| Compound | Symmetry | Functional | Remark | E_form [eV per atom] |
|---|---|---|---|---|
| rubidium cerium iodide (Rb2CeI6) | P21/c, monoclinic | r²SCAN+rVV10 | - | -1.52 |
| CaAu2Al3 | C2/m | DFT (r2SCAN) | - | -0.55 |
| ordered In0.2Ga0.8P0.2As0.8 | R3m, rhombohedral | DFT (r2SCAN) | - | -0.42 |
| Ni8SiP2 | Immm, orthorhombic | DFT (r2SCAN) | - | -0.42 |
| Mo2SiO5 | P-1, triclinic | DFT (r2SCAN) | - | -2.21 |
| K2AlH4F | P4/mmm, tetragonal | DFT (r2SCAN) | - | -0.92 |
| Ti5Ta | P-62m | DFT (PBEsol) | - | 0.06 |
| Mg5ZnSe2Te4 | P3m1, trigonal | DFT (r2SCAN) | - | -1.09 |
| Mg-Cr-Rh compound MgCrRh6 | P4/mmm, tetragonal | DFT (r2SCAN) | - | -0.18 |
| thallium gold bromide (TlAuBr6) | P-1, triclinic | r²SCAN+rVV10 | - | -0.34 |
| Sc-Tl compound Sc5Tl3 | P4/mmm, tetragonal | RPA@r²SCAN | doubtful: it includes the strain energy of another functional's geometry | -0.23 |
| yttrium germanide (YGe2) | I41/amd, tetragonal | DFT (PBEsol) | - | -0.60 |